DFT results

Task: estimate the r2SCAN result for Mg14CrCu in P-6m2.
Answer: magnetic moment 0.00 μ_B/atom

Q: What does r2SCAN+U give for Ba$_{2}$Be$_{2}$UO$_{6}$ in R-3m, rhombohedral?
A: The magnetic moment is 0.18 μ_B/atom.

Q: What does r2SCAN give for TiSnO$_{4}$ in I4$_{1}$md, tetragonal?
A: The magnetic moment is 0.00 μ_B/atom.

Task: estimate the r2SCAN result for CeRuAsH in P4/nmm, tetragonal.
Answer: magnetic moment 0.00 μ_B/atom

Q: What does r2SCAN give for MnAl$_{2}$ in Fd-3m, cubic?
A: The magnetic moment is 0.00 μ_B/atom.

Q: What does r2SCAN+U+rVV10 give for Fe2CrI8 in Cm?
A: The magnetic moment is 0.00 μ_B/atom.

Q: What does r2SCAN give for HgSn$_{6}$As$_{2}$ in Fd-3m, cubic?
A: The magnetic moment is 0.00 μ_B/atom.

Task: estimate the LDA result for CrFe$_{3}$S$_{4}$ in P-43m, cubic.
Answer: magnetic moment 0.12 μ_B/atom

Q: What does MS0 give for FrRuF6 in R-3m?
A: The magnetic moment is 0.38 μ_B/atom.

Task: estimate the r2SCAN result for Y$_{3}$Sc$_{2}$Mg$_{3}$ in Immm, orthorhombic.
Answer: magnetic moment 0.04 μ_B/atom

Task: estimate the r2SCAN result for Na$_{2}$MnNpSe$_{4}$ in P2/m, monoclinic.
Answer: magnetic moment 0.00 μ_B/atom

Q: What does r2SCAN give for TiMnSn$_{4}$ in P6$_{2}$22, hexagonal?
A: The magnetic moment is 0.50 μ_B/atom.